- MnSi$_2$Zr$_6$ in P$\bar{6}$2m, #189: DFT (r2SCAN) resistivity times mean free path along worst axis 30.6 ×10⁻¹⁶ Ω m², spin polarisation of current 25 %
- GeInN$_2$Zr$_4$ in P$\bar{6}$m2, #187: DFT (r2SCAN) energy of formation -1.25 eV per atom
- BePt in P2$_1$3, #198, (201) face: DFT (r2SCAN) work function 5.04 eV
- Pt$_{12}$VY$_3$ in P4/mmm, #123: DFT (r2SCAN) elastic constant (C11) 280 GPa, elastic constant (C12) 160 GPa, elastic constant (C13) 156 GPa, elastic constant (C33) 279 GPa, elastic constant (C44) 97.6 GPa, elastic constant (C66) 100 GPa
- LaZr2Pd9 in P4/mmm: DFT (r2SCAN) plasma energy (a) 3.4 eV, plasma energy (c) 3.1 eV
- CsRbTlSb in Imm2: r2SCAN+rVV10 distance to the next valence band 0.82 eV
- barium pyrovanadate in P$\bar{1}$, #2: hybrid DFT (HSE06) electronic permittivity 3.51, refractive index 1.87, birefringence 0.114, reflectance below the gap 0.092, electronic polarisability 19.3 Å³ per formula unit
- CuS$_8$Sc$_5$ in F$\bar{4}$3m, #216: DFT (r2SCAN) powder d 36.3 pm/V, largest d with pump and harmonic polarised alike 49.6 pm/V, refractive index 2.704, Miller ratio 0.144 pm/V